Simulation summary

With r2SCAN meta-GGA, we obtain for GePtSr [#198] an energy above hull of 0.0 meV/atom, a cohesive energy of 4.78 eV/atom, a states at Fermi level of 0.18 per eV per atom, an unenhanced Sommerfeld coefficient of 1.29 mJ/(mol K²), a density of 8.11 g/cm³ and a formation energy with spin-orbit coupling of -0.977 eV/atom.
With r2SCAN meta-GGA, we obtain for Pd3Ge4 [R-3m] an energy above hull of 125 meV/atom, a cohesive energy of 4.21 eV/atom, a states at Fermi level of 0.36 per eV per atom, an unenhanced Sommerfeld coefficient of 6.02 mJ/(mol K²) and a density of 8.31 g/cm³.
Calculations on Bi2CuSnS5 [Cmc21] with r2SCAN meta-GGA yield an energy above hull of 69 meV/atom, a cohesive energy of 3.31 eV/atom, a states at Fermi level of 0.34 per eV per atom, an unenhanced Sommerfeld coefficient of 7.11 mJ/(mol K²), a density of 6.08 g/cm³ and a formation energy with spin-orbit coupling of -0.308 eV/atom.
Calculations on Rh3TiZn2 [#123] with r2SCAN meta-GGA yield an energy above hull of 41 meV/atom, a cohesive energy of 4.69 eV/atom, a states at Fermi level of 0.34 per eV per atom, an unenhanced Sommerfeld coefficient of 4.74 mJ/(mol K²) and a density of 9.82 g/cm³.